First-principles data

Task: estimate the r2SCAN result for Ni5SiY3 [Imma, No. 74].
Answer: resistivity times mean free path along worst axis 27.3 ×10⁻¹⁶ Ω m²